Calculated properties

## ScTi3As2 in #107
DFT-r2SCAN results
energy above hull (E_hull): 14 meV atom⁻¹
cohesive energy per atom: 4.99 eV per atom
DOS at E_F: 0.57 per eV per atom
bare electronic specific heat coefficient γ: 8.10 mJ/(mol K²)
density: 5.55 g/cc